With GW (G0W0 from r2SCAN), we obtain for Y2TiSnO7 (No. 74) a calculated band gap of 5.12 eV.
With DFT-HSE06, we obtain for Cu2ZnGeTeS3 (No. 8) a calculated band gap of 1.17 eV.
With r2SCAN+rVV10, we obtain for CsDySb2Te5 (No. 62) (remark: 4f levels left out) a calculated band gap of 1.10 eV.
Calculations on calcium ferrite-type MgAl2O4 (No. 62) with GW (G0W0 from r2SCAN) yield a calculated band gap of 8.73 eV.